Formula & Symmetry & System & Theory & Effective volume of one added chlorine atom [Å³] & net cell magnetic moment change ΔM for one added Cl atom [Bohr magnetons] \\
\hline
Zr₅CN₄ & R3̄m & interstitial Cl atom & DFT-r2SCAN & 23.4 & 0.00 \\